compound; symmetry; case; method; remark; surface energy σ [J/m²]
B19 WIr; Pmma; (001)-oriented surface, 4.8 Å film; DFT (LDA); doubtful: it includes the strain energy of another functional's geometry; 2.90